DFT results

When KCoMnS3 [No. 11] is calculated with r²SCAN shifted to the HSE06 gap, the calculated optical absorption onset relative to Eg is 0.80 eV, the lowest photon energy with direct absorption coefficient α_dir ≥ 10 μm⁻¹ is 1.43 eV and the limiting efficiency of a 0.5-micrometre-thick solar cell based on the direct absorption spectrum is 9.6 %.
We ran r²SCAN+rVV10 shifted to the HSE06 gap on K3CrPu2Te6 [No. 12] and found that its calculated optical absorption onset relative to Eg is 0.18 eV, its lowest photon energy with direct absorption coefficient α_dir ≥ 10 μm⁻¹ is 1.61 eV, its direct contribution to the absorption coefficient at 589 nm is 14 per μm and its limiting efficiency of a 0.5-micrometre-thick solar cell based on the direct absorption spectrum is 22.4 %.
We ran r²SCAN+U+rVV10 shifted to the HSE06 gap on CeMnCl6 [C2/m] and found that its calculated optical absorption onset relative to Eg is 0.19 eV, its lowest photon energy with direct absorption coefficient α_dir ≥ 10 μm⁻¹ is 2.17 eV, its direct contribution to the absorption coefficient at 589 nm is 2.1 per μm and its limiting efficiency of a 0.5-micrometre-thick solar cell based on the direct absorption spectrum is 18.3 %.
We ran r²SCAN+rVV10 shifted to the HSE06 gap on Ag2TeSe2S [No. 9] and found that its calculated optical absorption onset relative to Eg is 0.09 eV, its lowest photon energy with direct absorption coefficient α_dir ≥ 10 μm⁻¹ is 1.46 eV, its direct contribution to the absorption coefficient at 589 nm is 41 per μm and its limiting efficiency of a 0.5-micrometre-thick solar cell based on the direct absorption spectrum is 29.4 %.
We ran r²SCAN shifted to the HSE06 gap on FeSn2Te2F2 [No. 115] and found that its calculated optical absorption onset relative to Eg is 0.49 eV, its lowest photon energy with direct absorption coefficient α_dir ≥ 10 μm⁻¹ is 1.42 eV, its direct contribution to the absorption coefficient at 589 nm is 4.0 per μm and its limiting efficiency of a 0.5-micrometre-thick solar cell based on the direct absorption spectrum is 18.4 %.
When Mg2TeSe [No. 166] is calculated with r²SCAN shifted to the HSE06 gap, the calculated optical absorption onset relative to Eg is 1.15 eV, the lowest photon energy with direct absorption coefficient α_dir ≥ 10 μm⁻¹ is 3.71 eV, the direct contribution to the absorption coefficient at 589 nm is 0.094 per μm and the limiting efficiency of a 0.5-micrometre-thick solar cell based on the direct absorption spectrum is 6.9 %.
We ran r²SCAN+rVV10 shifted to the HSE06 gap on Rb2SrCd2S4 [C2/m] and found that its calculated optical absorption onset relative to Eg is 0.15 eV, its lowest photon energy with direct absorption coefficient α_dir ≥ 10 μm⁻¹ is 4.06 eV, its direct contribution to the absorption coefficient at 589 nm is 0.00 per μm and its limiting efficiency of a 0.5-micrometre-thick solar cell based on the direct absorption spectrum is 6.0 %.
We ran r²SCAN shifted to the HSE06 gap on NaEuCr2O8 [No. 82] and found that its calculated optical absorption onset relative to Eg is 0.01 eV, its lowest photon energy with direct absorption coefficient α_dir ≥ 10 μm⁻¹ is 2.60 eV, its direct contribution to the absorption coefficient at 589 nm is 0.00 per μm and its limiting efficiency of a 0.5-micrometre-thick solar cell based on the direct absorption spectrum is 10.8 %.